crystal	symmetry	theory	remark	magnetic moment per formula unit [μB]
CdI2-type cobaltous bromide	-	LAK	in its own antiferromagnetic order	0.00
Ni15VSi8O32	#8	r2SCAN+U	-	15.00
half-Heusler LiMgSb	F-43m	r2SCAN+rVV10	-	0.00
CaAgBi2	#129	r2SCAN+rVV10	-	0.00